Computed values

Task: estimate the r2SCAN+rVV10 result for orthorhombic CaLaAgSe2S [Cmcm].
Answer: energy above the convex hull 96 meV per atom, cohesive energy (E_coh) 4.77 eV atom⁻¹ and volumetric mass density 5.31 g/cm^3

Task: estimate the r2SCAN+rVV10 result for HgAuAsS3 [Cc].
Answer: energy above the convex hull 43 meV per atom, cohesive energy (E_coh) 2.94 eV atom⁻¹, volumetric mass density 6.87 g/cm^3 and energy of formation including the spin-orbit interaction -0.122 eV atom⁻¹

Q: What does r2SCAN+U give for monoclinic Cu3TiO4 [C2/m]?
A: The energy above the convex hull is 20 meV per atom and the volumetric mass density is 5.29 g/cm^3.

Q: What does DFT-r2SCAN give for triclinic CaBiO(PO4) [P-1]?
A: The energy above the convex hull is 0.0 meV per atom, the cohesive energy (E_coh) is 5.26 eV atom⁻¹, the volumetric mass density is 5.35 g/cm^3 and the energy of formation including the spin-orbit interaction is -2.464 eV atom⁻¹.

Task: estimate the DFT-r2SCAN result for rhombohedral CaFe2Ti2(PO4)6 [R3].
Answer: energy above the convex hull 34 meV per atom, cohesive energy (E_coh) 5.59 eV atom⁻¹ and volumetric mass density 3.14 g/cm^3

Task: estimate the r2SCAN+U result for CaYTi2O6 [Pc].
Answer: energy above the convex hull 1 meV per atom and volumetric mass density 4.67 g/cm^3

Q: What does DFT-r2SCAN give for cubic Hg3(PO4)Cl [P213]?
A: The energy above the convex hull is 6 meV per atom, the cohesive energy (E_coh) is 3.21 eV atom⁻¹, the volumetric mass density is 8.36 g/cm^3 and the energy of formation including the spin-orbit interaction is -1.272 eV atom⁻¹.

Q: What does DFT-r2SCAN give for trigonal YAgS2 [P3m1]?
A: The energy above the convex hull is 8 meV per atom, the cohesive energy (E_coh) is 4.78 eV atom⁻¹ and the volumetric mass density is 4.64 g/cm^3.

Task: estimate the DFT-r2SCAN result for monoclinic AcTc2O8Br [C2/m].
Answer: energy above the convex hull 0.0 meV per atom, cohesive energy (E_coh) 5.32 eV atom⁻¹, volumetric mass density 3.94 g/cm^3 and energy of formation including the spin-orbit interaction -1.979 eV atom⁻¹

Task: estimate the r2SCAN+rVV10 result for tetragonal MnAl2Te4 [I-4].
Answer: energy above the convex hull 0.0 meV per atom, cohesive energy (E_coh) 3.55 eV atom⁻¹, volumetric mass density 4.67 g/cm^3 and energy of formation including the spin-orbit interaction -0.540 eV atom⁻¹

Task: estimate the r2SCAN+rVV10 result for rhombohedral CsLiTl2Br8 [R32].
Answer: energy above the convex hull 42 meV per atom, cohesive energy (E_coh) 2.58 eV atom⁻¹, volumetric mass density 4.85 g/cm^3 and energy of formation including the spin-orbit interaction -0.998 eV atom⁻¹

Task: estimate the r2SCAN+U result for tetragonal CrSnSbO6 [P42nm].
Answer: energy above the convex hull 0.0 meV per atom, volumetric mass density 6.38 g/cm^3 and energy of formation including the spin-orbit interaction -1.984 eV atom⁻¹